ScAl5N6 (space group P31m) by r2SCAN → lowest optical phonon at the zone centre (negative if imaginary) 233.4 cm⁻¹, mean linear thermal expansion coefficient at 300 K 3.042 10⁻⁶/K, mean Grüneisen parameter at 300 K 0.764, heat capacity at constant pressure at 300 K 187.4 J/(mol K), entropy at 298.15 K 130.3 J/(mol K)
Fe₃Ni₂Rh (space group Cmmm) by r2SCAN → energy above hull 74 meV/atom, cohesive energy 4.88 eV/atom, states at Fermi level 0.85 per eV per atom, unenhanced Sommerfeld coefficient 12.00 mJ/(mol K²), density 9.00 g/cm³